Formula  Space group  Case  Functional  Isochoric heat capacity [MJ/(m³ K)]
MgUB2O7  Pbcm, no. 57  at 600 kelvin  r²SCAN  2.73